Computed values

Au2Cu2Ni5 (space group Immm, no. 71) was studied in DFT (PBEsol), where its unit cell volume (Z = 2) equals 217.7 Å³. Within r2SCAN meta-GGA, Zn2Au2Ba (space group P4/nmm, no. 129) is found to have a unit cell volume (10 atoms) of 226.8 Å³. Within DFT (PBEsol), palladium (space group Fm-3m, no. 225) is found to have a unit cell volume of 58.06 Å³ and a number of atoms in the cell of 4. La2Ga (space group Pnma) was studied in r2SCAN meta-GGA, where its unit cell volume equals 354.6 Å³ and its number of atoms in the cell equals 12.